First-principles data

CdHgSSe [No. 160], (11-20) face, 8.5-Å-thick slab by DFT (r2SCAN) -> surface energy per unit area 0.27 J m⁻²
SrNi2B2 [I4/mmm], (103) surface, no spin by DFT (r2SCAN) -> surface energy per unit area 1.32 J m⁻²
BiCl<sub>6</sub>Tl [No. 5], (001) face by vdW-DF3-opt2 -> surface energy per unit area 0.09 J m⁻²
AsMo<sub>2</sub>P [No. 26], (010) face, 6.4-Å-thick slab by PET-OMat-S (machine-learned potential) -> surface energy per unit area 2.06 J m⁻²
AcPt [No. 221], (110) face by DFT (PBE) -> surface energy per unit area 0.65 J m⁻²
MgScTl [No. 194], (10-11) face by DFT (r2SCAN) (remark: perhaps lowered by a distortion) -> surface energy per unit area 1.10 J m⁻²
sinoite (disilicon dinitride oxide), (110) face, 18.8-Å-thick slab by MACE-MPA-0 (machine-learned potential) -> surface energy per unit area 1.80 J m⁻²
alpha-yttrium trialuminide, (0001) face, 9.1-Å-thick slab by DFT (r2SCAN) (remark: doubtful: it includes the strain energy of another functional's geometry) -> surface energy per unit area 1.36 J m⁻²
B2 GaNi [No. 221], (221) face, spin-restricted by DFT (r2SCAN) -> surface energy per unit area 1.46 J m⁻²
N<sub>2</sub>SeTh<sub>2</sub> [No. 164], (01-11) face by DFT (r2SCAN) -> surface energy per unit area 0.82 J m⁻²
As<sub>2</sub>CsRh<sub>2</sub> [No. 139], (001) face, alternative termination by DFT (PBE) -> surface energy per unit area 0.43 J m⁻²
orthorhombic osmium diboride [No. 59], (100) face, 8.6-Å-thick slab by DFT (PBEsol) -> surface energy per unit area 2.75 J m⁻²
CdSe<sub>5</sub>Zn<sub>4</sub> [No. 119], (100) face, 6.2-Å-thick slab by DFT (LDA) (remark: doubtful: it includes the strain energy of another functional's geometry) -> surface energy per unit area 0.52 J m⁻²
HfMoN<sub>2</sub>O<sub>2</sub> [No. 12], (110) face, 11.2-Å-thick slab by r2SCAN+rVV10 (remark: doubtful: it includes the strain energy of another functional's geometry) -> surface energy per unit area 0.77 J m⁻²
4H-stannic sulfide, (10-11) face by r2SCAN+rVV10 -> surface energy per unit area 0.55 J m⁻²
NbO<sub>5</sub>V [No. 8], (010) face, 9.3-Å-thick slab by DFT (PBEsol) -> surface energy per unit area 0.64 J m⁻²
CCrS [No. 31], (100) face, 7.2-Å-thick slab by DFT (PBE) (remark: doubtful: it includes the strain energy of another functional's geometry) -> surface energy per unit area 0.63 J m⁻²
H<sub>6</sub>Ra<sub>2</sub>Ru [No. 186], (11-20) face by r2SCAN+rVV10 -> surface energy per unit area 0.82 J m⁻²
Ir<sub>5</sub>La [No. 191], (20-21) face by r2SCAN+rVV10 -> surface energy per unit area 2.21 J m⁻²
BiLi [No. 123], (110) face, 9.4-Å-thick slab by PET-OMAD-S (machine-learned potential) -> surface energy per unit area 0.46 J m⁻²
B2 nickel monoaluminide [No. 221], (110) face, 4.1-Å-thick slab by MACE-MPA-0 (machine-learned potential) -> surface energy per unit area 1.66 J m⁻²
BaIr2Ge2 [I4/mmm], (001) surface, another cut by r2SCAN+rVV10 -> surface energy per unit area 1.14 J m⁻²
WC-type tantalum(III) nitride, (11-20) face, 13.2-Å-thick slab by DFT (r2SCAN) -> surface energy per unit area 3.47 J m⁻²
C<sub>2</sub>ScTa [No. 166], (11-20) face, 6.3-Å-thick slab by DFT (PBE) (remark: doubtful: it includes the strain energy of another functional's geometry) -> surface energy per unit area 3.05 J m⁻²
GeSi2N4 [P21/m], (010) surface, 4.4 Å film by DFT (r2SCAN) (remark: doubtful: it includes the strain energy of another functional's geometry) -> surface energy per unit area 2.87 J m⁻²
H<sub>2</sub>Nb<sub>2</sub>SnTi [No. 40], (011) face, alternative termination by r2SCAN+rVV10 -> surface energy per unit area 1.83 J m⁻²
Hg<sub>2</sub>Th [No. 194], (11-20) face, 7.2-Å-thick slab by DFT (r2SCAN) -> surface energy per unit area 1.15 J m⁻²
Lu3Zr [I4/mmm], (001) surface by DFT (PBE) -> surface energy per unit area 1.13 J m⁻²
zirconium orthogermanate [No. 65], (010) face, 6.7-Å-thick slab by DFT (PBE) (remark: doubtful: it includes the strain energy of another functional's geometry) -> surface energy per unit area 0.72 J m⁻²
Fe<sub>6</sub>Mn [No. 12], (001) face, 21.6-Å-thick slab by MEAM (force field) -> surface energy per unit area 2.36 J m⁻²
CuIn<sub>2</sub> [No. 12], (010) face, 3.5-Å-thick slab by DFT (PBE) -> surface energy per unit area 0.51 J m⁻²
PtGa4 [Ccce], (110) surface, 10.1 Å film by DFT (PBEsol) -> surface energy per unit area 0.81 J m⁻²